DFT results

r2SCAN meta-GGA predicts that tetragonal LiSr2AgN2 (space group P4_2/mnm) has a magnetic moment of 0.00 μB per formula unit. r2SCAN meta-GGA gives FeBe2Si (space group F-43m) a magnetic moment of 0.00 μB per formula unit. rVV10 gives MoAsF (space group P-6m2) a net magnetic moment of 0.4 μB per formula unit. r2SCAN meta-GGA predicts that tetragonal Y3C5 (space group P4/mmm) has a total magnetic moment of 0.00 μB/formula unit. TASK predicts that rhombohedral LiFeHfZrO6 (space group R3) (remark: another spin order may be lower) has a net moment of 5.00 μB/formula unit. r2SCAN meta-GGA predicts that tetragonal Th2N2BrCl (space group P4mm) has a M_tot of 0.00 μB per formula unit. DFT (PBEsol) gives C38-type manganese aluminum germanide a total spin moment per formula unit of 1.77 μB. r2SCAN meta-GGA predicts that tetragonal LaAuAs2 (space group P4/nmm) has a total magnetic moment per formula unit of 0.00 μB.